Boltzmann equation in r2SCAN gives GdBiO3 (R-3) (remark: without scattering by spins) a maximum-to-minimum directional phonon thermal conductivity ratio at room temperature from the r²SCAN functional of 1.19, a minimum over directions of the r2SCAN lattice thermal conductivity (LTC) at room temperature of 2.85 W m⁻¹ K⁻¹ and a lattice thermal conductivity (κ_xx + κ_yy + κ_zz)/3 at room temperature (r2SCAN, BTE) of 3.20 W m⁻¹ K⁻¹.
HSE06 hybrid DFT predicts that Ca4GeTe5 (I4) has a computed band gap of 2.47 eV.
r2SCAN + spin-orbit coupling predicts that tetragonal CoCuSb (P4/nmm) has a magnetic anisotropy energy density of -0.60 MJ/m³, a magnetocrystalline energy of -0.18 meV per magnetic atom and a spin-only magnetisation of 0.35 T.
r2SCAN+rVV10 predicts that AlSnSe2 (I4/mcm) has a 450 nm reflectance of 26 %, a 550 nm reflectance of 26 %, a 633 nm reflectance of 38 % and a 650 nm reflectance of 40 %.
r2SCAN meta-GGA predicts that trigonal SrCaAg2As2 (P-3m1) has a Voigt–Reuss–Hill shear modulus of 33.81 GPa, an E_Hill of 84.92 GPa, an elastic stiffness constant C11 of 135.7 GPa, an elastic stiffness constant C12 of 56.30 GPa, an elastic stiffness constant C13 of 26.18 GPa and an elastic stiffness constant C33 of 71.65 GPa.
r2SCAN+rVV10 gives monoclinic B14Se5 (Cm) a mass per unit volume of 3.70 g/cm3, a formation energy with respect to competing phases of 8 meV/atom and an E_coh of 5.53 eV atom⁻¹.
r2SCAN meta-GGA predicts that hexagonal LaCo3Ni2 (P6/mmm) has a lightness (L*) of 80, a CIELAB a* (+ red, − green) of 4, a color parameter b* of 0.00 and a chroma (C*_ab) of 4.
r2SCAN meta-GGA gives orthorhombic Ba2PdSn6 (Amm2) a shear modulus of elasticity of 24 GPa and a tensile modulus of 60 GPa.